Computed values

r²SCAN+SOC run on tetragonal Bi2 Br1 O4 Tm1 [No. 123], holes finished: Seebeck coefficient (1e+18 cm⁻³ doping, 300 K) = 577 uV/K, Seebeck coefficient (1e+19 cm⁻³ doping, 300 K) = 380 uV/K, Seebeck coefficient (1e+20 cm⁻³ doping, 300 K) = 195 uV/K, Seebeck coefficient (1e+21 cm⁻³ doping, 300 K) = 77 uV/K
r²SCAN+rVV10 run on Ti₂AlC(0001) on ZnO(10-10) finished: shortest interfacial contact distance = 2.04 angstrom, interface dipole = 0.218 eV
r²SCAN+rVV10 run on rhombohedral Al2 As2 Sn1 [No. 160] finished: mass density = 4.29 g/cm3, formation energy with respect to competing phases = 112 meV atom⁻¹, atomisation energy per atom = 3.79 eV per atom, total DOS at the Fermi energy = 0.10 per eV per atom
HSE06+SOC run on ZnSe/ZnSTe (31.25% Te) interface (substrate: GaAs(001)) finished: calculated band gap of ZnSe = 2.318 eV
r²SCAN shifted to the HSE06 gap run on K3AuSn4 [Pmmn] finished: calculated blueshift of the absorption onset from the bandgap = 0.10 eV, lowest photon energy with direct absorption coefficient α_dir ≥ 10 μm⁻¹ = 1.23 eV, coefficient of direct absorption for 589 nm light = 26 per μm, ideal solar cell efficiency for a 0.5 μm thick absorber with direct absorption only = 24.2 %
r2SCAN run on Hf2MnPt [P4/mmm] finished: N(E_F) = 0.45 per eV per atom
r2SCAN run on GaN channel with an a-Si₀.₉Lu₀.₁O₁.₉₅ dielectric (remark: a learned potential made the glass) finished: ρ (insulator) = 2.754 g/cm3, gate dielectric optical permittivity ε_opt = 2.205
r²SCAN+rVV10 run on Fr2NaInAs2 [Ibam] finished: cell volume per atom = 33.8 Å³ per atom
LDA run on cubic Mn1 S2 [No. 205] finished: mass density = 5.04 g/cm3, formation energy with respect to competing phases = 113 meV atom⁻¹, total DOS at the Fermi energy = 0.75 per eV per atom [experiment: Mn1 S2 (hauerite, Pa-3): density 3.46 g/cm³ (from specific gravity)]
r²SCAN+rVV10 run on monoclinic F2 H8 N2 O6 P2 [No. 15] finished: 2p-projected electron count per O site in the occupied bands = 5.0, DOS-weighted average of E − E_VBM over occupied O 2p states = -2.28 eV, 2p-projected electron count per F site in the occupied bands = 5.5, DOS-weighted average of E − E_VBM over occupied F 2p states = -4.61 eV
OFR2 run on cubic Al1 Ir1 Rh1 Zn1 [No. 216], -0.8% (110) biaxial strain finished: cell volume per atom = 13.1 Å³ per atom
HSE06 run on K2SbCl3F2 [P212121] finished: calculated bandgap energy = 5.21 eV [experiment: K2SbCl3F2 (phase not stated): optical gap 4.01 eV]
r2SCAN run on hexagonal In3 Ir1 Mg3 Ni2 [No. 189] finished: 3d-projected electron count per Ni site in the occupied bands = 9.0, mean energy of the filled nickel 3d states measured from the Fermi level = -1.46 eV, 5d-projected electron count per Ir site in the occupied bands = 8.6, mean energy of the filled iridium 5d states measured from the Fermi level = -2.33 eV, 5s-projected electron count per In site in the occupied bands = 1.3, mean energy of the filled indium 5s states measured from the Fermi level = -5.96 eV
AM05 run on Sc3Pd [Cmcm] (remark: doubtful: it includes the strain energy of another functional's geometry) finished: heat of formation = -0.42 eV per atom
r²SCAN+SOC run on hexagonal As4 Ca3 P2 Sr3 [No. 189] (remark: The undoped crystal's own electrons and holes change the coefficient by 10 μV/K or more up to 10¹⁹ per cm³ at 600 K and up to 10²⁰ at 900 K, and the second set's often at heavier doping and lower temperature too. Those values, of which some even have their sign reversed, hang on the gap, and on giving electrons and holes the same relaxation time. r2SCAN usually makes a gap too narrow. HSE06 gives these bands a gap of 0.65 eV) finished: S_a (undoped, 300 K) = 337 uV/K, S_a (undoped, 600 K) = 264 uV/K, S_a (undoped, 900 K) = 255 uV/K, thermoelectric power of the undoped crystal parallel to the c axis at room temperature = -508 uV/K, thermoelectric power of the undoped crystal parallel to the c axis at 600 K = -343 uV/K, thermoelectric power of the undoped crystal parallel to the c axis at 900 K = -292 uV/K
r2SCAN run on CaCrO4 [Cmcm] finished: 3d-projected electron count per Cr site in the occupied bands = 3.9, DOS-weighted average of E − E_VBM over occupied Cr 3d states = -3.76 eV, 2p-projected electron count per O site in the occupied bands = 4.8, DOS-weighted average of E − E_VBM over occupied O 2p states = -2.13 eV
r2SCAN run on tetragonal Cu4 Ni4 Pd1 [No. 139] finished: principal component of the electric field gradient at the nickel site = -0.57 ×10²¹ V/m², EFG asymmetry parameter η at the Ni site = 0.64, unsigned quadrupole coupling constant (QCC) of Ni = 2.25 MHz, highest pure quadrupole resonance frequency of nickel = 1.20 MHz, principal component of the electric field gradient at the palladium site = -0.40 ×10²¹ V/m², EFG asymmetry parameter η at the Pd site = 0.85
r²SCAN+rVV10 run on triclinic F6 Sb1 Te2 [No. 2], neutral tellurium vacancy finished: net magnetic moment of the vacancy supercell relative to the pristine supercell = 0.00 μ_B
r2SCAN run on monoclinic As4 Pd4 V1 Zr2 [No. 6] finished: B_0 = 130 GPa
r2SCAN run on tetragonal C1 La2 Mn1 Zn1 [No. 123] finished: net magnetic moment μ = 0.00 Bohr magnetons per atom
r2SCAN run on AgPdO2 [C2/m] finished: principal component of the electric field gradient at the silver site = -15.2 ×10²¹ V/m², EFG asymmetry parameter η at the Ag site = 0.14
r2SCAN run on orthorhombic Mg3 Sr2 Zn4 [No. 64] finished: ω_p = 3.66 eV, Fermi-surface rms average of v_F = 5.04 ×10⁵ m/s, ρλ = 20.0 ×10⁻¹⁶ Ω m², lowest free-carrier plasma energy = 3.35 eV, maximum plasma frequency = 4.02 eV, resistivity scaling figure of merit ρλ for the best axis = 17.1 ×10⁻¹⁶ Ω m²
HSE06 run on orthorhombic ordered Mg₀.₄Cd₀.₆O [No. 44] finished: calculated bandgap energy = 1.91 eV
r²SCAN-L run on tetragonal As2 La2 O2 Ti1 Zn1 [No. 115], -0.75% uniaxial strain parallel to [100] finished: D(E) averaged from about 0.2 eV below to about 0.2 eV above E_F = 0.529 states/eV per atom